r²SCAN predicts that Zr5TiCo6 in C2/m has a volume of 15.8 Å³/atom.
r²SCAN predicts that tetragonal SrYAg2 in #123 has a volume of 26.6 Å³/atom.
r²SCAN gives trigonal SnGe8Si3 in #156 a volume of 23.0 Å³/atom.
r²SCAN gives trigonal Sc2InN3 in #164 (at 2 GPa) a volume of 11.8 Å³/atom.